Compound  Space group  Method  Result
Pd2LaGeP  I4mm  r²SCAN  unscreened Drude plasma energy 4.57 eV; lowest of the three principal unscreened plasma energies 4.16 eV; lowest plasmon frequency 14.49 eV; solar absorptivity of the opaque material 49 %; luminous transmittance T_lum for a 10 nm thin film 32 %; hyperbolic bandwidth 0.00 eV
Ga3Au4Sb3  P3m1  r²SCAN  interband ε2 at 3 eV 9.8; interband ε2 at 5 eV 5.1
Pnma GeSe(100) on I4/mmm La2O2Te(101)  -  r2SCAN+rVV10 with HSE06 band edges  valence band offset Ev(GeSe) − Ev(La2O2Te) -0.95 eV; conduction band offset Ec(GeSe) − Ec(La2O2Te) -2.23 eV
Mo3NbTa  C2/m  r²SCAN  volume 16 Å3/atom